DFT results

| formula | symmetry | method | interband ε_2 averaged over 800–2500 nm |
|---|---|---|---|
| La3NiGa3Sn2 | P-62m | r²SCAN | 28 |
| LaPdGe2 | Immm | r²SCAN | 29 |
| Nb5VRu6 | Immm | r²SCAN | 45 |
| RhSnTe4 | C2/m | r²SCAN+rVV10 | 15 |
| TaPt5 | Cmmm | r²SCAN | 36 |
| NiPd2Pt | P4/mmm | r²SCAN | 54 |
| La2Ir2Al | C2/c | r²SCAN | 40 |
| Lu3Ru2Ge3 | Cmcm | r²SCAN | 25 |
| CaIr2Al9 | P6/mmm | r²SCAN | 15 |
| Zr3BBi | Cmcm | r²SCAN | 22 |
| YPt6Ga4 | P-6m2 | r²SCAN | 29 |
| SrZnGe | P6_3/mmc | r²SCAN | 8.8 |